Formula	Space group	Functional	Remark	CBM effective mass [m_e]
CuAlTeSe	No. 9	r²SCAN	-	0.15
Hg2Zn5Te7	No. 119	SCAN+rVV10	-	0.06
Ba3Be2[B4O9(OH)](BO3)	No. 8	r²SCAN	-	0.70
MnFeV4O12	No. 5	r²SCAN+U	-	5.10
Li3BrICl	No. 9	r²SCAN+D3(BJ)	-	0.42
MgMn3TiO8	No. 1	r²SCAN+U	-	2.10
BaLaCdTaO6	No. 8	r²SCAN	-	1.80
trirutile Ta2VO6	-	r²SCAN+U	-	2.20
C5H6N4O	No. 14	r²SCAN+rVV10	-	4.60
Na2GaAlO4	No. 82	PBEsol	-	0.38
C12H11NO2S	No. 2	r²SCAN+rVV10	-	5.20
ZnSnP2O7	No. 2	r²SCAN	-	1.50
C2Cl4N3Sb	No. 63	r²SCAN+D3(BJ)	-	0.83
Cu2Ti3O8	No. 12	r²SCAN	-	4.40
Cd2MnICl5	No. 8	r²SCAN+rVV10	-	0.48
Ba3Sr2SnS6	No. 5	PBEsol	doubtful	0.45
KNa2BiCl6	No. 146	r²SCAN+rVV10	-	1.60
NaSbBr2Cl4	No. 84	r²SCAN+rVV10	-	2.00
NiSb2O4	P42/mbc	r²SCAN+U	-	0.97
CaMgHgF6	No. 102	r²SCAN	-	0.71
C8H9NO3	No. 4	r²SCAN+rVV10	-	3.00
ZnCrP2O7	No. 2	r²SCAN+U	-	0.54
Fr2CuAgO4	Amm2	PBEsol+U	doubtful	1.92
LaFeWO6	No. 7	r²SCAN+U	-	2.60